Computed values

Cu2RhMg3 (P4/mmm, No. 123) / PBEsol / conventional cell volume (6 atoms) 89.48 Å³
CuBa2B2O6 (R-3m, No. 166) / MACE-MPA-0 (machine-learned potential) / conventional cell volume (hexagonal axes) 433.4 Å³ / number of atoms in the cell 33
FeV3TiZr (R3m, No. 160) / r²SCAN / conventional cell volume (hexagonal axes) 268.0 Å³ / number of atoms in the cell 18 / volume per atom 14.89 Å³
NaGeBiTe3 (P3m1, No. 156) / r²SCAN / conventional cell volume (Z = 1) 186.6 Å³ / volume per atom 31.10 Å³
AlCu5Ni6 (Immm, No. 71) / r²SCAN / conventional cell volume 263.7 Å³ / number of atoms in the cell 24
Ti2IBrCl2 (Pmn21) / r²SCAN+U+rVV10 / conventional cell volume 336.1 Å³ / number of formula units Z 2
SnBaSb (P-6m2, No. 187) / r²SCAN+rVV10 / conventional cell volume (Z = 1) 108.0 Å³ / volume per atom 35.99 Å³
Ni4Co3 (I4/mmm, No. 139) / PBEsol / conventional cell volume 144.9 Å³ / number of atoms in the cell 14
ZrScPSe (R3m, No. 160) / r²SCAN+rVV10 / conventional cell volume (hexagonal axes) 234.3 Å³ / number of atoms in the cell 12 / volume per atom 19.53 Å³
TaVP2 (P-3m1, No. 164) / HSEsol / conventional cell volume (4 atoms) 55.88 Å³
AlGa2N2As (P3m1, No. 156) / PBEsol / conventional cell volume 171.1 Å³ / number of formula units Z 2
Cs8As2Se7 (P-1, No. 2) / r²SCAN+rVV10 / conventional cell volume (Z = 1) 703.6 Å³
NbRbI6 (R-3, No. 148) / PET-OMAD-S (machine-learned potential) / conventional cell volume (hexagonal axes) 924.5 Å³ / number of formula units Z 3
NbCaP2 (R-3m, No. 166) / r²SCAN+SOC / conventional cell volume (hexagonal axes, Z = 3) 232.4 Å³
Sn2Nb (Fddd, No. 70) / r²SCAN / conventional cell volume (Z = 16) 1081 Å³
Zn2MgSeTe2 (I-4m2, No. 119) / LDA / conventional cell volume 328.4 Å³ / number of atoms in the cell 12
MoSSe (P-3m1, No. 164) / r²SCAN+rVV10 / conventional cell volume (6 atoms) 116.2 Å³
Zn2Hg2CaTe5 (R3m, No. 160) / PBEsol / conventional cell volume (hexagonal axes, 30 atoms) 992.9 Å³
Sn4CuMnSc2 (Amm2, No. 38) / SevenNet-l3i5 (machine-learned potential) / conventional cell volume (16 atoms) 335.5 Å³
RhYbH3 (Pm-3m, No. 221) / r²SCAN / conventional cell volume 47.85 Å³ / number of atoms in the cell 5 / volume per atom 9.570 Å³
FeOsBaO6 (P-31m, No. 162) / r²SCAN / conventional cell volume 259.9 Å³ / number of formula units Z 2
Pd9HfSi2 (P4/mmm, No. 123) / HISS / conventional cell volume (Z = 1) 175.4 Å³
LaO2 (Fm-3m, No. 225) / r²SCAN-L / conventional cell volume (Z = 4) 188.8 Å³
Sn2SiGe3 (P3m1, No. 156) / LDA / conventional cell volume 149.6 Å³ / number of atoms in the cell 6